Crystal & Space group & Theory & Remark & Highest phonon wavenumber at q = 0 (without LO–TO splitting) [cm-1] \\
\hline
InAsS$_4$ & No. 82 & r2SCAN+rVV10 & without LO-TO splitting & 411 \\
InGaTeO$_6$ & No. 163 & r2SCAN meta-GGA & without LO-TO splitting & 748 \\